When Ba2Zn2PAsO (Cm) is calculated with PBEsol, the conventional cell volume (Z = 2) is 300.4 Å³ and the volume per atom is 21.45 Å³.

We ran PBEsol on V5W4 (P-3m1) and found that its conventional cell volume is 126.6 Å³, its number of formula units Z is 1 and its volume per atom is 14.07 Å³.

We ran SevenNet-0 (machine-learned potential) on HfRu2N3 (P-3m1) (remark: doubtful: it relaxed to a cell whose proportions differ from the given one's by over 8%) and found that its conventional cell volume is 67.49 Å³, its number of atoms in the cell is 6 and its volume per atom is 11.25 Å³.

When ordered In0.75Al0.25As (P3m1) is calculated with RPBE, the conventional cell volume (8 atoms) is 234.7 Å³.